Computed values

DFT (r2SCAN) gives Na6CaCl8 (Fm-3m) a hull distance of 5 meV atom⁻¹, a crystal binding energy relative to isolated atoms of 3.48 eV/atom and a ρ_calc of 2.14 g cm⁻³.
r²SCAN+U+rVV10 predicts that monoclinic MnFeCl6 (C2/m, monoclinic) has a hull distance of 52 meV atom⁻¹ and a ρ_calc of 3.00 g cm⁻³.
DFT (r2SCAN) predicts that rhombohedral Mg2Cr3TiS8 (R-3m, rhombohedral) has a hull distance of 27 meV atom⁻¹, a crystal binding energy relative to isolated atoms of 4.34 eV/atom and a ρ_calc of 3.15 g cm⁻³.
r²SCAN+rVV10 gives monoclinic Na2TlReCl8 (P2/m, monoclinic) a hull distance of 78 meV atom⁻¹, a crystal binding energy relative to isolated atoms of 3.24 eV/atom, a ρ_calc of 3.88 g cm⁻³ and a formation enthalpy with spin-orbit coupling of -1.301 eV/atom.
DFT (r2SCAN) gives tetragonal La2ZnTi3O10 (I-4m2, tetragonal) a hull distance of 45 meV atom⁻¹, a crystal binding energy relative to isolated atoms of 6.53 eV/atom and a ρ_calc of 5.46 g cm⁻³.
DFT (r2SCAN) gives KAc2RuO5 (P4/mbm) a hull distance of 17 meV atom⁻¹, a crystal binding energy relative to isolated atoms of 5.74 eV/atom, a ρ_calc of 7.25 g cm⁻³ and a formation enthalpy with spin-orbit coupling of -2.580 eV/atom.
r²SCAN+rVV10 gives triclinic C12H10N10Zn (P-1, triclinic) a hull distance of 275 meV atom⁻¹, a crystal binding energy relative to isolated atoms of 4.93 eV/atom and a ρ_calc of 1.76 g cm⁻³.
r²SCAN+rVV10 predicts that trigonal CsCaIrCl6 (P312, trigonal) has a hull distance of 65 meV atom⁻¹, a crystal binding energy relative to isolated atoms of 3.82 eV/atom, a ρ_calc of 3.33 g cm⁻³ and a formation enthalpy with spin-orbit coupling of -1.779 eV/atom.
r²SCAN+rVV10 predicts that tetragonal BiAlTeCl4 (I-4, tetragonal) has a hull distance of 10 meV atom⁻¹, a crystal binding energy relative to isolated atoms of 3.36 eV/atom, a ρ_calc of 3.93 g cm⁻³ and a formation enthalpy with spin-orbit coupling of -1.323 eV/atom.
DFT (r2SCAN) predicts that SrCaTi2O6 (Pmc21) has a hull distance of 13 meV atom⁻¹, a crystal binding energy relative to isolated atoms of 6.47 eV/atom and a ρ_calc of 4.57 g cm⁻³.
DFT (r2SCAN) predicts that monoclinic LiAgF4 (C2/m, monoclinic) has a hull distance of 10 meV atom⁻¹, a crystal binding energy relative to isolated atoms of 3.21 eV/atom and a ρ_calc of 4.32 g cm⁻³.
r²SCAN+U+rVV10 gives Cs2SrVI6 (Fm-3m) a hull distance of 53 meV atom⁻¹, a ρ_calc of 4.43 g cm⁻³ and a formation enthalpy with spin-orbit coupling of -1.492 eV/atom.
r²SCAN+rVV10 gives monoclinic CsLiCdBr4 (P2_1/m, monoclinic) a hull distance of 61 meV atom⁻¹, a crystal binding energy relative to isolated atoms of 2.88 eV/atom and a ρ_calc of 4.23 g cm⁻³.
DFT (r2SCAN) gives trigonal SrMg2S3 (P-3m1, trigonal) a hull distance of 76 meV atom⁻¹, a crystal binding energy relative to isolated atoms of 4.21 eV/atom and a ρ_calc of 3.11 g cm⁻³.
DFT (r2SCAN) predicts that RbDy2CuS4 (Cmcm) (remark: 4f levels left out) has a hull distance of 0.0 meV atom⁻¹ and a ρ_calc of 5.37 g cm⁻³.
r²SCAN+rVV10 predicts that orthorhombic K3ScP2 (Ibam, orthorhombic) has a hull distance of 0.0 meV atom⁻¹, a crystal binding energy relative to isolated atoms of 3.18 eV/atom and a ρ_calc of 1.99 g cm⁻³.